First-principles data

Formula	Space group	Theory	Unit cell volume (Z = 2) [Å³]
wurtzite ZnSe	P63mc	PET-OMAD-S+D3(BJ) (machine-learned potential)	86.69
tetragonal SmCrCoSi2	P4/nmm	DFT (r2SCAN)	160.9